Computed values

1. Bi2MgLa (space group P4/nmm): r²SCAN+rVV10 net spin moment (with spin-orbit coupling) 0.39 μB per formula unit